Computed values

1. As₂Te₃(001) (C2/m)/SnS(100) (Pnma): r²SCAN+rVV10 work of separation 0.335 J/m², shortest distance across 3.27 Å, interface dipole 0.231 eV
2. TiAlN₂(001) (P4/mmm) [rock salt (100)]/BeS(110) (F4̄3m): r²SCAN+rVV10 (remark: this method failed a lab check: work of separation) work of separation 0.814 J/m²
3. Al₃Sc(111) on a rhombohedral trifluoride-type AlF₃(011̄2) substrate: r²SCAN+rVV10 (remark: this method failed a lab check: a work of adhesion's change between two substrates) work of separation 0.580 J/m², work of adhesion (at most twice the metal's surface energy) 0.579 J/m², contact angle 128 degrees
4. CdS(110) (F4̄3m)/PbSe(100) (Fm3̄m): r²SCAN+rVV10 work of separation 0.39 J/m², shortest distance across 2.86 Å, interface dipole 0.75 eV
5. CdSe(112̄0) (P6₃mc)/Te(101̄0) (P3₁21): r²SCAN+rVV10 work of separation 0.22 J/m², shortest distance across 3.32 Å, interface dipole 0.16 eV
6. Ge₂ON₂(110) (Cmc2₁)/AlP(110) (F4̄3m): r²SCAN+rVV10 work of separation 1.50 J/m², shortest distance across 1.74 Å, interface dipole -0.06 eV
7. NdScO₃(001) (Pnma)/CuInSe₂(110) (I4̄2d): r²SCAN+rVV10 work of separation 1.20 J/m², shortest distance across 1.93 Å, interface dipole -0.924 eV
8. NbSi₂(0001) (P6₂22)/BaSnO₃(100) (Pm3̄m): r²SCAN+rVV10 (remark: this method failed a lab check: work of separation) work of separation 2.08 J/m²
9. Ni(111) (Fm3̄m)/Nb₂AlC(0001) (P6₃/mmc): r²SCAN+rVV10 work of separation 5.42 J/m², shortest distance across 2.44 Å, contact potential 0.352 eV
10. Ag(100) (Fm3̄m)/TiAlN₂(001) (P4/mmm) [rock salt (100)]: r²SCAN+rVV10 work of separation 1.94 J/m², shortest distance across 2.51 Å, contact potential 2.62 eV
11. W(110) on a C-terminated ζ-Fe2N-type W₂C(110) substrate: r²SCAN+rVV10 work of separation 4.45 J/m², work of adhesion (at most twice the metal's surface energy) 4.45 J/m², contact angle 82.1 degrees, spacing 1.45 Å
12. Fm-3m LiCl(100) on P4/nmm Ba2OTe(001), fit 2: r²SCAN+rVV10 work of separation 0.282 J/m², shortest distance across 2.89 Å, interface dipole 0.0459 eV
13. BaSiN₂(010) (Cmce)/CaTiO₃(001) (Pnma): r²SCAN+rVV10 work of separation 0.570 J/m², shortest distance across 2.76 Å, interface dipole -2.00 eV
14. CuScO₂(101̄0) (P6₃/mmc)/CuRhO₂(101̄1) (R3̄m), coincidence cell 2: r²SCAN+rVV10 work of separation 2.56 J/m², shortest distance across 1.81 Å, interface dipole -1.02 eV
15. Y₃TaO₇(100) (C222₁)/Y₃GaO₆(110) (Cmc2₁): r²SCAN+rVV10 work of separation 1.86 J/m², shortest distance across 2.25 Å, interface dipole 0.11 eV
16. Ca₂PI(101̄4) (R3̄m)/YNiBi(110) (F4̄3m): r²SCAN+rVV10 work of separation 0.73 J/m², shortest distance across 2.75 Å, interface dipole -0.70 eV
17. Pt₂Te₃(0001) (R3̄m)/W(110) (Im3̄m): r²SCAN+rVV10 work of separation 1.95 J/m², shortest distance across 2.69 Å, contact potential -0.286 eV
18. Au(001) on a N-terminated ε-Fe2N-type Ta₂N(1̄21̄1) substrate: r²SCAN+rVV10 work of separation 2.70 J/m², work of adhesion (at most twice the metal's surface energy) 2.70 J/m², contact angle 21 degrees, spacing 1.53 Å
19. GeSb₂Te₄(0001) (R3̄m)/Tl₂BeF₄(100) (Pnma): r²SCAN+rVV10 work of separation 0.19 J/m², shortest distance across 3.14 Å, interface dipole 0.04 eV
20. HgCdTe₂(112) (P4̄m2) [zincblende (110)]/InGaSb₂(112) (P4̄m2) [zincblende (110)], coincidence cell 4: r²SCAN+rVV10 work of separation 0.91 J/m², shortest distance across 2.68 Å, interface dipole 0.14 eV
21. ZnTe(110) (F4̄3m)/Ga₄GeO₈(001) (C2/m): r²SCAN+rVV10 work of separation 0.875 J/m², shortest distance across 1.96 Å, interface dipole -0.622 eV
22. Al₄C₃(0001) (R3̄m)/InSb(111)A (F4̄3m): r²SCAN+rVV10 work of separation 0.57 J/m², shortest distance across 2.66 Å
23. Ti(101̄1) (P6₃/mmc)/ZnSnAs₂(110) (I4̄2d): r²SCAN+rVV10 (remark: this method failed a lab check: work of separation) work of separation 2.92 J/m²
24. MoSe₂(0001) (P6₃/mmc)/TeO₃(0001) (R3̄c): r²SCAN+rVV10 work of separation 0.786 J/m², shortest distance across 1.67 Å, interface dipole -2.24 eV